Computed values

Formula  Symmetry  Theory  Result
tetragonal Ca1 Fe1 O6 Sn2  P4_2/nmc, #137  r2SCAN+U  net spin moment 0.40 μ_B/atom
hexagonal Ge1 Ir1 Y1  P-62m, #189  DFT-r2SCAN  Y 4d PDOS at E_F (states/eV/Y atom) 0.25; Ir 5d PDOS at E_F (states/eV/Ir atom) 0.32; Ge 4s PDOS at E_F (states/eV/Ge atom) 0.011; Ge 4p PDOS at E_F (states/eV/Ge atom) 0.19